SnGe3Se8 (space group C2) | GGA-PBEsol | volume of the unit cell (24 atoms) 668.4 Å³
Cs₂RbRhO₆ (space group Fm-3m) | rev-vdW-DF2 | cell volume V 759.1 Å³ | number of formula units Z 4 | volume per atom 18.98 Å³
ScF₃ (space group P6₃/mmc) | GGA-PBEsol | volume of the conventional unit cell 78.29 Å³ | number of atoms in the cell 8
AgMnInS₃ (space group P1) | GGA-PBEsol | unit cell volume 134.4 Å³ | number of atoms in the cell 6 | volume per atom 22.41 Å³
ilmenite-type ZnMnO₃ | SevenNet-l3i5 (machine-learned potential) | unit cell volume (hexagonal axes, Z = 6) 308.0 Å³
TiVC (space group P4/nmm) | GGA-PBEsol | cell volume (Z = 2) 68.21 Å³
Ag₃In₂Sn₃ (space group R-3m) | GGA-PBEsol | conventional cell volume (hexagonal axes) 533.9 Å³ | number of formula units Z 3
SnSi2Ge (space group P3m1) | LDA | cell volume V 92.79 Å³ | number of formula units Z 1
Na₂MgB₄ (space group R-3m) | r²SCAN | unit cell volume (hexagonal axes) 272.6 Å³ | number of formula units Z 3
NbAs (space group Pnma) | r²SCAN | conventional cell volume 144.5 Å³ | number of atoms in the cell 8
CdZnTe₂ (space group P3m1) | GGA-PBE | unit-cell volume 130.2 Å³ | number of formula units Z 1
BaSrTi2O6 (space group Fm-3m) | PBE+U | cell volume V (40 atoms) 513.5 Å³ | volume per atom 12.84 Å³
Li4FeSb2 (space group P4/nmm) | r²SCAN | volume of the conventional unit cell 263.1 Å³ | number of atoms in the cell 14
Ba9SrTi10O30 (space group P4) | B3LYP | unit cell volume 676.0 Å³ | number of formula units Z 1
MnTe₂ (space group Cmce) | LDA | unit cell volume 277.3 Å³ | number of formula units Z 4 | volume per atom 23.11 Å³
ordered Al₀.₂₅In₀.₇₅Se (space group Cm) | r²SCAN+D3(BJ) | unit cell volume (16 atoms) 452.9 Å³ | volume per atom 28.31 Å³